DFT results

PW91 predicts that W (P63/mmc) has a cell volume (2 atoms) of 33.02 Å³ and a volume per atom of 16.51 Å³.
r2SCAN gives rhombohedral Ta6NbCo6 (R-3m) a cell volume (hexagonal axes, Z = 3) of 548.0 Å³ and a volume per atom of 14.05 Å³.
optB88-vdW predicts that hexagonal MoSSe (P6_3mc) has a cell volume (Z = 2) of 117.6 Å³.
r2SCAN gives trigonal LaAl2Si2 (P-3m1) a cell volume of 108.9 Å³ and a number of formula units Z of 1.
PBEsol gives orthorhombic ordered In0.5Ga0.5Se0.25Te0.75 (Fmm2) a cell volume of 883.9 Å³ and a number of atoms in the cell of 32.
r2SCAN predicts that trigonal MgAs2O6 (P-31m) has a cell volume (Z = 1) of 89.64 Å³.
r2SCAN predicts that InLu3O6 (Pm) has a cell volume (Z = 1) of 140.6 Å³ and a volume per atom of 14.06 Å³.
r²SCAN+U predicts that LiCuNi3O8 (R-3m) has a cell volume (hexagonal axes) of 398.2 Å³, a number of atoms in the cell of 39 and a volume per atom of 10.21 Å³.